AlGeO₃ [P3̄1m], substitutional F on the O site (F_O) by r²SCAN with HSE06 band edges (remark: further charges may be stable) -> emission width at 300 K (hole capture at charge -1) 0.67 eV
6H-ZnS [P63mc], Zn on S's site, site 2b at 1/3 2/3 0.96 by r²SCAN with HSE06 band edges (remark: further charges may be stable) -> emission width at 300 K (hole capture at charge +1) 0.42 eV
C-type Y₂O₃, substitutional Si on the O site (Si_O) by HSE -> emission width at 300 K (hole capture at charge +3) 0.60 eV
Sr2(CN2)Cl2 [C2/m], Cl vacancy by r²SCAN with HSE06 band edges -> emission width at 300 K (hole capture at charge 0) 0.57 eV